Computed values

Calculations on NaZnAsS₃ (space group #11) with r2SCAN+rVV10 shifted to the HSE06 gap yield a RI (long-wavelength limit) of 2.67, a high-frequency dielectric constant of 7.13, a refractive index at a wavelength of 589 nm of 3.04, a zero-frequency electronic birefringence Δn(0) of 0.453, a Δn at 589 nm of 0.749 and a direct absorption onset at α = 1 μm⁻¹ of 2.18 eV.

With DFT-r2SCAN, we obtain for intermetallic Ca₂Zn₂In (space group #65) a hyperbolic spectral bandwidth Δ(ħω) of 0.00 eV and an avg. Im ε_inter for λ from 800 to 2500 nm of 33.